Calculated properties

Fr2Rh3S4 in Fmmm was studied in HSE06 hybrid DFT, where its calculated band gap equals 1.3 eV.
Within r²SCAN+rVV10, P63/mmc WB2(10-12) on P63mc MgTe(10-10) is found to have a smallest cross-interface atomic separation of 2.49 Å and a dipole-induced potential shift at the interface of -0.247 eV.